When Mg2In (P-62m) is measured, the superconducting temperature is 3.2 K. r²SCAN gives Mg2In (P-62m) an electron–phonon coupling constant λ of 0.41, a percentage of the electron-phonon coupling constant λ from the three lowest branches of 35 %, a critical temperature for superconductivity of 0.21 K, an anisotropic superconducting transition temperature of 0.23 K, a critical temperature T_c estimated with McMillan's equation of 0.26 K and a superconducting transition temperature from the Allen–Dynes formula of 0.27 K.
r2SCAN+SOC predicts that free carriers (electrons) in orthorhombic BaZn2As2 (remark: The undoped crystal's own electrons and holes change the coefficient by 10 μV/K or more up to 10¹⁸ per cm³ at 600 K and up to 10¹⁹ at 900 K, and the second set's often at heavier doping and lower temperature too. Those values hang on the gap, and on giving electrons and holes the same relaxation time. r2SCAN usually makes a gap too narrow. HSE06 gives these bands a gap of 0.72 eV) has a Seebeck coefficient at 300 K and a carrier concentration of 1e+18 cm⁻³ of -398 uV/K, a Seebeck coefficient at 300 K and a carrier concentration of 1e+19 cm⁻³ of -208 uV/K and a Seebeck coefficient at 300 K and a carrier concentration of 1e+20 cm⁻³ of -67 uV/K.
r²SCAN predicts that Ni2Ru2Ir (P2_1/m) has an average net Bader charge per Ni atom of 0.09 e, an average net Bader charge per Ru atom of 0.11 e and an average net Bader charge per Ir atom of -0.41 e.
r²SCAN gives CoRu5Al6 (Immm) an enthalpy of formation of -0.7 eV atom⁻¹.
r²SCAN gives Fe2PtAu (P4/mmm) a saturation magnetization of 1.34 T and a spin polarization of the density of states at the Fermi level of -61 %.
r2SCAN+rVV10 predicts that Ni2TeS2 (Pmma) has an enthalpy of formation of -0.4 eV atom⁻¹.
HISS predicts that the (010) surface of BeZn3SeTe3 (Cm) (6.2 Å film) has a calculated energy band gap of 3.0 eV.
r2SCAN with HSE06 band edges gives antisite strontium on the dysprosium sublattice in double perovskite Sr2DyNbO6 (in the growth limit that most favours this defect) a defect formation energy at the valence band maximum (q = +1) of 1.14 eV, a defect formation energy at the valence band maximum (q = 0) of 1.68 eV and a defect formation energy at the valence band maximum (q = -1) of 2.69 eV.
PBE0 gives a carbon–strontium defect pair (C_{O}–Sr_{Zr}) in monoclinic ZrO2 (remark: the host may rearrange around C_O(+4)) a binding energy E_b (energy released on pairing) for C_{O}•••• + Sr_{Zr}′′ ⇌ (C_{O}–Sr_{Zr})•• of 2.30 eV.
r2SCAN+rVV10 predicts that a P-3m1 Ba5Ta4O15(0001)/P-3m1 Ba5Nb4O15(0001) junction has a work of separation of 1.71 J/m^2, a closest atomic contact across the interface of 2.73 Å and an interfacial dipole of -0.194 eV.
HSE predicts that NaLi3Ti2O6 (C2/m) has a calculated energy band gap of 4.8 eV.
r²SCAN gives Sr2YPt4In3 (P-4m2) a hyperbolic window width of 0.00 eV and a mean interband ε″ (800–2500 nm) of 37.
r2SCAN shifted to the HSE06 gap gives Cs3InGa8 (I-4m2) a calculated absorption onset energy minus bandgap of 0.21 eV, an E_onset (direct absorption, α = 10/μm) of 0.92 eV, an absorption coefficient at 589 nm from direct transitions of 51 per μm and a theoretical maximum power conversion efficiency of a 0.5 μm thick solar cell from direct absorption of 14.9 %.
r²SCAN gives Sc3Zr3MnTe2 (P-62m) a Sc atomic magnetic moment μ(Sc) of 0.08 μB, a Zr atomic magnetic moment μ(Zr) of -0.05 μB and a Mn atomic magnetic moment μ(Mn) of 2.89 μB.
r²SCAN gives ZrTi3As2 (I4mm) an enthalpy of formation of -1.0 eV atom⁻¹.
revTPSS predicts that Sr6TaO8 (Fm-3m) (biaxial ε_∥ = -2%, (001) plane) has a mean density of states in a window of roughly ±0.4 eV centred on E_F of 0.308 states/eV per atom.